crystal; symmetry; theory; result
ZnZr2As; P21/m; r2SCAN meta-GGA; "interband ε2 (0.5 eV) 29; interband ε2 (0.75 eV) 26; interband ε2 (1 eV) 22; interband ε2 (1.25 eV) 23; interband ε2 (1.5 eV) 21; interband ε2 (2 eV) 16"
La3SnTe2; Immm; r2SCAN+rVV10; "interband ε2 (0.5 eV) 4.2; interband ε2 (0.75 eV) 1.4; interband ε2 (1 eV) 4.4; interband ε2 (1.25 eV) 7.6; interband ε2 (1.5 eV) 8.9; interband ε2 (2 eV) 9.5"
Zn5Al; Amm2; r2SCAN meta-GGA; "interband ε2 (0.5 eV) 71; interband ε2 (0.75 eV) 33; interband ε2 (1 eV) 27; interband ε2 (1.25 eV) 46; interband ε2 (1.5 eV) 71; interband ε2 (2 eV) 49"
RhRuScGe; F-43m; r2SCAN meta-GGA; "interband ε2 (3 eV) 14; interband ε2 (5 eV) 16"
InRu2Sc; P4/mmm; r2SCAN meta-GGA; "interband ε2 (3 eV) 15; interband ε2 (5 eV) 9.7"
Pa2NiSi3; Pmm2; r2SCAN meta-GGA; "interband ε2 (0.5 eV) 77; interband ε2 (0.75 eV) 55; interband ε2 (1 eV) 32; interband ε2 (1.25 eV) 25; interband ε2 (1.5 eV) 22; interband ε2 (2 eV) 21"
YNiSn2; Immm; r2SCAN meta-GGA; "interband ε2 (3 eV) 15; interband ε2 (5 eV) 10"
SrCaCuGa; Amm2; r2SCAN meta-GGA; "interband ε2 (0.5 eV) 25; interband ε2 (0.75 eV) 30; interband ε2 (1 eV) 22; interband ε2 (1.25 eV) 16; interband ε2 (1.5 eV) 14; interband ε2 (2 eV) 8.6"
CuSrSi; P-6m2; r2SCAN meta-GGA; "interband ε2 (0.5 eV) 0.89; interband ε2 (0.75 eV) 1.6; interband ε2 (1 eV) 17; interband ε2 (1.25 eV) 32; interband ε2 (1.5 eV) 18; interband ε2 (2 eV) 6.9"
CoNi2As4; C2/m; r2SCAN meta-GGA; "interband ε2 (0.5 eV) 42; interband ε2 (0.75 eV) 52; interband ε2 (1 eV) 39; interband ε2 (1.25 eV) 33; interband ε2 (1.5 eV) 32; interband ε2 (2 eV) 22"
BaPt; P63/mmc; r2SCAN meta-GGA; "interband ε2 (3 eV) 7.1; interband ε2 (5 eV) 8.2"
B19 MoIr; Pmma; r2SCAN meta-GGA; "interband ε2 (3 eV) 37; interband ε2 (5 eV) 14"
Co2GeSi; P21; r2SCAN meta-GGA; "interband ε2 (3 eV) 9.2; interband ε2 (5 eV) 14"
HfPt5Si; P4/mmm; r2SCAN meta-GGA; "interband ε2 (0.5 eV) 8.0; interband ε2 (0.75 eV) 12; interband ε2 (1 eV) 15; interband ε2 (1.25 eV) 17; interband ε2 (1.5 eV) 21; interband ε2 (2 eV) 36"
Mn4Cu3YbO12; Im-3; r2SCAN+U; "interband ε2 (0.5 eV) 4.3; interband ε2 (0.75 eV) 1.9; interband ε2 (1 eV) 2.0; interband ε2 (1.25 eV) 1.9; interband ε2 (1.5 eV) 2.2; interband ε2 (2 eV) 4.9"
U2PtAl3; P63/mmc; r2SCAN meta-GGA; "interband ε2 (0.5 eV) 66; interband ε2 (0.75 eV) 54; interband ε2 (1 eV) 42; interband ε2 (1.25 eV) 43; interband ε2 (1.5 eV) 30; interband ε2 (2 eV) 25"
AlZn2Y3; P-3m1; r2SCAN meta-GGA; "interband ε2 (0.5 eV) 17; interband ε2 (0.75 eV) 8.3; interband ε2 (1 eV) 9.4; interband ε2 (1.25 eV) 23; interband ε2 (1.5 eV) 26; interband ε2 (2 eV) 22"
RuZr2Si2; C2/m; r2SCAN meta-GGA; "interband ε2 (0.5 eV) 42; interband ε2 (0.75 eV) 43; interband ε2 (1 eV) 30; interband ε2 (1.25 eV) 25; interband ε2 (1.5 eV) 19; interband ε2 (2 eV) 20"
PdMoTi6; I4/mmm; r2SCAN meta-GGA; "interband ε2 (3 eV) 17; interband ε2 (5 eV) 7.1"
FeCo3; Pm-3m; r2SCAN meta-GGA; "interband ε2 (0.5 eV) 29; interband ε2 (0.75 eV) 35; interband ε2 (1 eV) 32; interband ε2 (1.25 eV) 26; interband ε2 (1.5 eV) 25; interband ε2 (2 eV) 21"
MgPd2; I4/mmm; r2SCAN meta-GGA; "interband ε2 (3 eV) 9.1; interband ε2 (5 eV) 5.5"
Al5Rh4Nb; P4/mmm; r2SCAN meta-GGA; "interband ε2 (3 eV) 14; interband ε2 (5 eV) 5.7"
ZnPt3SrB; P6/mmm; r2SCAN meta-GGA; "interband ε2 (3 eV) 8.9; interband ε2 (5 eV) 6.2"
InZnBa2; P4/mmm; r2SCAN meta-GGA; "interband ε2 (3 eV) 3.7; interband ε2 (5 eV) 3.4"